Calculations on Ni3Re3B2P (P-62m) with r²SCAN yield a magnetic moment per formula unit of 0.00 μB.
Calculations on Cu2Pd7Mn3 (Fmmm) with r²SCAN yield a total spin moment of 0.00 μB per formula unit.
Calculations on OsTeS (P2_13) with r²SCAN+rVV10 yield a net magnetic moment per formula unit of 0.00 μB.
With r²SCAN, we obtain for In24WSi23O72 (C2) (remark: the magnetic order is undecided) a total magnetic moment of 2.00 μB per formula unit.